Simulation summary

MgYAlPb2 (space group P3m1, trigonal) / PET-OMat-S (machine-learned potential) / unit cell volume (Z = 1) 138.8 Å³
Zr2TaNbGe2 (space group Immm, orthorhombic) / optB88-vdW / unit cell volume (12 atoms) 226.4 Å³ / volume per atom 18.87 Å³
InSc2N3 (space group P3m1, trigonal) / PET-MAD-S 1.6 (machine-learned potential) / unit cell volume 89.21 Å³ / number of atoms in the cell 6
cubic potassium antimonide (space group Fm-3m, cubic) / PBEsol+D3(BJ) / unit cell volume (Z = 4) 538.5 Å³
Y2ZrNb (space group Pmm2, orthorhombic) / DFT-PBEsol / unit cell volume 97.24 Å³ / number of atoms in the cell 4
AuCu3-type TmPt3 / r2SCANh / unit cell volume 66.12 Å³ / number of formula units Z 1
NiMnSe2 (space group Pmc2_1, orthorhombic) / r2SCAN+rVV10 / unit cell volume (Z = 2) 175.2 Å³
Sn5O2(PO4)2 (space group P-1, triclinic) / DFT-r2SCAN / unit cell volume 595.7 Å³ / number of formula units Z 2
RbLuTi2O6 (space group Amm2) / DFT-r2SCAN / unit cell volume (20 atoms) 241.3 Å³
mercuric sulfate (space group Pmn2_1, orthorhombic) / PET-OMat (a learned potential that was trained on PBE), at its own relaxed structure and not DFT's / unit cell volume (Z = 2) 163.9 Å³
LaRuIrAs2 (space group I-4m2, tetragonal) / DFT-r2SCAN / unit cell volume (10 atoms) 194.8 Å³ / volume per atom 19.48 Å³
Cs3LaBr6 (space group C2/c) / r2SCAN+rVV10 / unit cell volume (80 atoms) 3286 Å³ / volume per atom 41.07 Å³
AlB2-type niobium diboride / PBE+D3 / unit cell volume 27.09 Å³ / number of atoms in the cell 3 / volume per atom 9.030 Å³
PbSi3CGe3 (space group Pmm2) / PET-MAD-S 1.6 (machine-learned potential) / unit cell volume (Z = 1) 163.0 Å³
aluminium phosphate (space group I-4, tetragonal) / MACE-MPA-0 (machine-learned potential) / unit cell volume (Z = 2) 196.6 Å³
TiW5N6 (space group C2/m) / DFT-PBEsol / unit cell volume (Z = 2) 248.6 Å³